DFT results

formula, space group, theory, remark, result
AlInTiY, P4mm, r2SCAN, not the ground state, cell volume V 85.59 Å³; number of formula units Z 1
Ge3N8Sn3, Pm, PBE, -, unit cell volume 208.0 Å³; number of formula units Z 1
Bi2CaO6Sr, R3, PBEsol, -, "volume of the conventional unit cell (hexagonal axes, 30 atoms) 453.9 Å³"
In2PSb, P3m1, RPBE, -, volume of the conventional unit cell (4 atoms) 130.8 Å³
GeNb2O6, C2/c, r2SCAN, -, conventional cell volume (Z = 4) 456.1 Å³; volume per atom 12.67 Å³
CsZn4As3, P4/mmm, r²SCAN+rVV10, -, unit cell volume (8 atoms) 181.9 Å³
Lu3O8Y, Cm, MACE-MPA-0 (machine-learned potential), -, volume of the conventional unit cell 299.4 Å³; number of formula units Z 2
BaBiSb, C2/c, SOGGA, -, unit cell volume 394.0 Å³; number of atoms in the cell 12; volume per atom 32.83 Å³
Zr2Mo3Ir, R-3m, SevenNet-l3i5 (machine-learned potential), -, conventional cell volume (hexagonal axes) 323.9 Å³; number of formula units Z 3
CN3Nb2Ti2, P4/mmm, r²SCAN+D3(BJ), -, cell volume (Z = 1) 81.46 Å³; volume per atom 10.18 Å³
FeTa2Zr, P4/mmm, SevenNet-l3i5 (machine-learned potential), -, cell volume 70.26 Å³; number of formula units Z 1
FeLiO6Pb2, C2/c, PBEsol, not the ground state, unit cell volume 530.3 Å³; number of formula units Z 4; volume per atom 13.26 Å³
O2Si, I-43m, r²SCAN0, -, unit cell volume (36 atoms) 675.4 Å³
AgLa2LiO2S2, P-4m2, MACE-MPA-0 (machine-learned potential), -, unit cell volume 146.2 Å³; number of formula units Z 1
Ge4S3Se, P-1, r²SCAN+rVV10, -, unit cell volume 348.2 Å³; number of formula units Z 2; volume per atom 21.76 Å³
La2Au3Sn6, Cmcm, r2SCAN, -, volume of the unit cell 1132 Å³; number of atoms in the cell 44
GeTi, P4/mmm, HSE06, -, volume of the conventional unit cell (Z = 1) 31.03 Å³
ScGa7Al24N32, Cm, r²SCANh, -, unit cell volume 1364 Å³; number of atoms in the cell 128; volume per atom 10.66 Å³
AsCrS4, C2/m, rVV10, -, cell volume V 235.8 Å³; number of atoms in the cell 12
AuCsRb, R3m, r²SCAN+rVV10, -, cell volume (hexagonal axes) 539.6 Å³; number of atoms in the cell 9
Al26B54Tm, P6/mmm, r2SCAN, -, volume of the conventional unit cell (81 atoms) 695.0 Å³
Ca3Fe2I2O5, I4/mmm, r2SCAN, -, conventional cell volume (Z = 2) 425.2 Å³; volume per atom 17.72 Å³
LiPd3, Pm-3m, PBEsol, -, cell volume (Z = 1) 55.85 Å³; volume per atom 13.96 Å³
C3OsU2, Immm, r2SCAN, -, volume of the conventional unit cell 164.3 Å³; number of formula units Z 2